{"compound": "LuNi2B2C", "space_group": "I4/mmm", "method": "HSE06+D3", "cell volume [Å³]": 120.7, "number of atoms in the cell": 12}
{"compound": "alpha-quartz SiO2", "space_group": "P3221", "method": "PBEsol", "unit cell volume [Å³]": 115.5, "number of atoms in the cell": 9, "volume per atom [Å³]": 12.83}
{"compound": "monoclinic Cr3O12W", "space_group": "Pm", "method": "rev-vdW-DF2", "cell volume V [Å³]": 192.0, "number of atoms in the cell": 16}
{"compound": "rhombohedral Ga2S3", "space_group": "R-3m", "method": "HSE06+D3", "conventional cell volume (hexagonal axes, 15 atoms) [Å³]": 270.9}
{"compound": "tetragonal Cd4MgS5", "space_group": "I-4", "method": "PBEsol", "cell volume V [Å³]": 487.1, "number of atoms in the cell": 20, "volume per atom [Å³]": 24.35}
{"compound": "orthorhombic MgS2", "space_group": "Pnnm", "method": "LDA", "conventional cell volume (Z = 2) [Å³]": 113.1, "volume per atom [Å³]": 18.85}
{"compound": "tetragonal AlIrO6Te", "space_group": "P-421m", "method": "HSE06", "unit cell volume (Z = 2) [Å³]": 185.4}
{"compound": "monoclinic N6Sc2Zr3", "space_group": "C2/m", "method": "r2SCAN", "cell volume V [Å³]": 281.6, "number of atoms in the cell": 22, "volume per atom [Å³]": 12.80}
{"compound": "D022 Al3Ta", "method": "PET-OMat (a learned potential that was trained on PBE), at its own relaxed structure and not DFT's", "cell volume V (8 atoms) [Å³]": 127.9}
{"compound": "rhombohedral CdN2Ti", "space_group": "R-3m", "method": "LDA", "volume of the unit cell (hexagonal axes, Z = 3) [Å³]": 131.9}
{"compound": "orthorhombic Al2LaO6Sc", "space_group": "Imm2", "method": "MACE-MPA-0 (machine-learned potential)", "unit cell volume (20 atoms) [Å³]": 210.9, "volume per atom [Å³]": 10.54}
{"compound": "MoSn2", "space_group": "P6222", "method": "LDA", "conventional cell volume [Å³]": 168.0, "number of formula units Z": 3}
{"compound": "CTlZr2 MAX phase", "method": "PET-OMAD-S (machine-learned potential)", "unit-cell volume [Å³]": 144.3, "number of atoms in the cell": 8}
{"compound": "orthorhombic Cl4InNa2Tl", "space_group": "Imma", "method": "HSE06", "unit cell volume [Å³]": 899.6, "number of formula units Z": 4, "volume per atom [Å³]": 28.11}
{"compound": "tetragonal Ag4AlCd5", "space_group": "P4/mmm", "method": "MACE-MPA-0 (machine-learned potential)", "conventional cell volume (Z = 1) [Å³]": 196.4}
{"compound": "HfNbC2", "space_group": "P4/mmm", "method": "PET-OMat-S (machine-learned potential)", "unit cell volume [Å³]": 47.70, "number of atoms in the cell": 4, "volume per atom [Å³]": 11.93}
{"compound": "GaSc2BP4", "space_group": "Pm", "method": "HSE06", "unit cell volume (8 atoms) [Å³]": 138.3}
{"compound": "orthorhombic Cd3S2Te2Zn", "space_group": "Cmm2", "method": "Stillinger-Weber (force field)", "unit cell volume (16 atoms) [Å³]": 443.9}
{"compound": "monoclinic HgLi2S2SnTe2", "space_group": "C2", "method": "PET-MAD-S 1.6 (machine-learned potential)", "unit-cell volume [Å³]": 442.8, "number of atoms in the cell": 16}
{"compound": "MgSn3O4", "space_group": "Cmcm", "method": "MACE-MPA-0 (machine-learned potential)", "cell volume V (32 atoms) [Å³]": 585.6}
{"compound": "tetragonal AlF4K", "space_group": "I-4m2", "method": "PET-MAD-S 1.6 (machine-learned potential)", "conventional cell volume [Å³]": 183.2, "number of atoms in the cell": 12}
{"compound": "monoclinic Br3C3N3O3", "space_group": "Cm", "method": "r2SCAN+D4", "cell volume V [Å³]": 410.9, "number of formula units Z": 2}
{"compound": "monoclinic N5OZr6", "space_group": "C2/m", "method": "HSE06", "unit cell volume (Z = 2) [Å³]": 285.6, "volume per atom [Å³]": 11.90}
{"compound": "monoclinic Pb5S6Sn", "space_group": "P2/m", "method": "r2SCAN", "unit cell volume [Å³]": 316.0, "number of atoms in the cell": 12, "volume per atom [Å³]": 26.33}